Computed values

formula	symmetry	system	method	remark	result
Ti₇Nb₃MoB₁₂C₅	R3m	hydrogen in an interstitial position	r²SCAN	in a cell of 84 atoms	binding energy of a single interstitial H atom -1.45 eV; relaxation volume of one H interstitial 1.8 Å³
HfVP	Pnma	hydrogen in an interstitial position	r²SCAN	-	binding energy of a single interstitial H atom -0.21 eV; relaxation volume of one H interstitial 2.4 Å³; change in the cell's net magnetic moment due to a single hydrogen interstitial 0.00 μB